| formula | space group | theory | result |
|---|---|---|---|
| tetragonal lead titanium oxide | No. 99 | GGA-PBEsol | unit cell volume (Z = 1) 62.95 Å³ |
| CaNbBi2O8 | No. 65 | r2SCAN+D3(BJ) | unit cell volume (Z = 2) 329.5 Å³; volume per atom 13.73 Å³ |